Q: What does PBEsol give for Zr2MgIn in I4/mmm?
A: The volume of the unit cell is 168.9 Å³ and the number of atoms in the cell is 8.

Q: What does PET-OMat-S (machine-learned potential) give for Rh8Cu in I4/mmm?
A: The conventional cell volume is 249.8 Å³, the number of formula units Z is 2 and the volume per atom is 13.88 Å³.

Task: estimate the r2SCAN result for Pd5Cu3 in P4/mmm.
Answer: volume of the conventional unit cell (Z = 1) 109.5 Å³

Q: What does PBEsol give for rock-salt CdO?
A: The volume of the conventional unit cell is 104.3 Å³, the number of formula units Z is 4 and the volume per atom is 13.04 Å³.

Q: What does MACE-MPA-0+D3(BJ) (machine-learned potential) give for W4Se5STe2 in P1?
A: The unit-cell volume is 256.9 Å³ and the number of atoms in the cell is 12.

Task: estimate the PBEsol result for Al2PBi in R3m.
Answer: unit cell volume (hexagonal axes, 12 atoms) 308.4 Å³

Q: What does MACE-MPA-0 (machine-learned potential) give for In2GaP2As in Cm?
A: The unit cell volume (Z = 2) is 306.9 Å³.

Task: estimate the r2SCAN result for SrGa2Te4 in I422.
Answer: cell volume V 470.7 Å³ and number of formula units Z 2